Crystal  Symmetry  Theory  Result
CuPd2S4  Cmmm, No. 65  r2SCAN  energy above the convex hull 34 meV atom⁻¹; cohesion energy 3.75 eV per atom; electronic DOS g(EF) 0.18 per eV per atom; bare Sommerfeld coefficient 2.87 mJ/(mol K²); density 5.44 g/cm^3
Fe3GeRh4  P4/mmm, No. 123  r2SCAN  energy above the convex hull 20 meV atom⁻¹; cohesion energy 5.26 eV per atom; electronic DOS g(EF) 0.37 per eV per atom; bare Sommerfeld coefficient 6.88 mJ/(mol K²); density 10.15 g/cm^3
As2BiPd4Sr  P4/mmm, No. 123  r2SCAN  energy above the convex hull 90 meV atom⁻¹; cohesion energy 3.85 eV per atom; electronic DOS g(EF) 0.43 per eV per atom; bare Sommerfeld coefficient 8.08 mJ/(mol K²); density 8.85 g/cm^3; heat of formation with spin-orbit effects included -0.549 eV per atom
Ag2Ca2In  C2/c, No. 15  r2SCAN  energy above the convex hull 0.0 meV atom⁻¹; cohesion energy 2.88 eV per atom; electronic DOS g(EF) 0.52 per eV per atom; bare Sommerfeld coefficient 6.10 mJ/(mol K²); density 5.45 g/cm^3
Ba7N2Sn3  Cmmm, No. 65  r2SCAN  energy above the convex hull 26 meV atom⁻¹; cohesion energy 3.54 eV per atom; electronic DOS g(EF) 0.11 per eV per atom; bare Sommerfeld coefficient 3.1 mJ/(mol K²); density 5.47 g/cm^3; heat of formation with spin-orbit effects included -0.739 eV per atom
AgCa3Pd  P2_1/c, No. 14  r2SCAN  energy above the convex hull 36 meV atom⁻¹; cohesion energy 3.06 eV per atom; electronic DOS g(EF) 0.54 per eV per atom; bare Sommerfeld coefficient 6.40 mJ/(mol K²); density 3.95 g/cm^3
YSc4Al5  P4/mmm  r2SCAN  energy above the convex hull 21 meV atom⁻¹; cohesion energy 4.28 eV per atom; electronic DOS g(EF) 0.38 per eV per atom; bare Sommerfeld coefficient 8.9 mJ/(mol K²); density 3.36 g/cm^3
GaNi6Ta  P-6m2, No. 187  r2SCAN  energy above the convex hull 79 meV atom⁻¹; cohesion energy 5.10 eV per atom; electronic DOS g(EF) 0.42 per eV per atom; bare Sommerfeld coefficient 8.00 mJ/(mol K²); density 10.85 g/cm^3; heat of formation with spin-orbit effects included -0.266 eV per atom
Sc2PdGa8  P4/mmm  r2SCAN  energy above the convex hull 2 meV atom⁻¹; cohesion energy 3.67 eV per atom; electronic DOS g(EF) 0.30 per eV per atom; bare Sommerfeld coefficient 7.9 mJ/(mol K²); density 6.67 g/cm^3
CaPdSn2  Cmcm, No. 63  r2SCAN  energy above the convex hull 0.0 meV atom⁻¹; cohesion energy 3.86 eV per atom; electronic DOS g(EF) 0.31 per eV per atom; bare Sommerfeld coefficient 2.92 mJ/(mol K²); density 6.86 g/cm^3; heat of formation with spin-orbit effects included -0.683 eV per atom
Ca2LaAg3  Cmmm  r2SCAN  energy above the convex hull 25 meV atom⁻¹; cohesion energy 3.06 eV per atom; electronic DOS g(EF) 0.67 per eV per atom; bare Sommerfeld coefficient 9.54 mJ/(mol K²); density 5.80 g/cm^3
Mg3VRh4  P4/mmm  r2SCAN  energy above the convex hull 40 meV atom⁻¹; cohesion energy 4.45 eV per atom; electronic DOS g(EF) 0.52 per eV per atom; bare Sommerfeld coefficient 9.84 mJ/(mol K²); density 7.71 g/cm^3